Compound & Symmetry & Case & Theory & Remark & Result \\
\hline
I-42d CuGaTe2(110) on I-42d CuInSe2(110) & - & - & r2SCAN+rVV10 & - & interface separation work (W_sep) 1.04 J m⁻²; shortest interatomic distance across the interface 2.37 Å; interfacial dipole -0.11 eV \\
AgBaTe₂Se₄ & I4̄2m & - & r2SCAN+rVV10 & - & average volume per atom 28.3 Å³/atom \\
YKO₂ & P6₃/mmc & - & DFT-PBEsol & - & softest optical mode frequency at q = 0 (negative if unstable) 53.84 cm⁻¹; ε_∞ (isotropic average) 3.632; direction-averaged n(0) 1.906; birefringence (n_e − n_o) -0.147 \\
YCuO3 & Pbcm & - & r2SCAN + spin-orbit coupling & - & valence-band spin splitting 0.00 meV; coefficient α of the SOC-induced valence-band spin splitting 0.00 eV Å; conduction-band spin splitting 0.00 meV; spin-splitting strength α in the conduction band 0.00 eV Å \\
Mg2TiIr3 & P-3m1 & (11-22) surface & DFT (r2SCAN) & - & vacuum work function 4.05 eV \\
PtMgO₃ & Cmcm & - & DFT (r2SCAN) & - & shortest Pt–O bond length 2.00 Å; shortest Mg–O bond length 2.03 Å \\
MgLi₂Si & P4̄3m & interstitial Mg (Mgᵢ) & hybrid DFT (HSE06) & further charges may be stable & transition level ε(+2/+1) measured from the VBM 0.42 eV; transition level ε(+2/+1) measured down from the CBM 0.07 eV; transition level ε(+1/0) measured from the VBM 0.48 eV; transition level ε(+1/0) measured down from the CBM 0.02 eV \\
ordered Sr₀.₅Ca₀.₅Si₂O₅ & P1 & - & MACE-MPA-0 (machine-learned potential) & doubtful & bulk modulus B_0 167 GPa \\
Ga₂Pd₂Sr & P4/nmm & - & DFT (r2SCAN) & - & L* (CIELAB colour) 87; CIELAB a* -2; CIELAB b* 11; CIE 1976 a,b chroma 12 \\
ordered LaGa₀.₅Al₀.₅O₃ & C2/m & - & DFT (r2SCAN) & - & E_above_hull 4 meV atom⁻¹; cohesive energy of the solid 6.42 eV per atom; density 6.89 g/cm^3 \\
InPd₆As & P4/mmm & - & DFT (r2SCAN) & - & imaginary dielectric function ε_2 (interband only) at 3 eV 13; imaginary dielectric function ε_2 (interband only) at 5 eV 5.9 \\
Mn₃NiNa₃S₈ & R3̄m & - & DFT (r2SCAN) & - & formation energy -0.94 eV per atom \\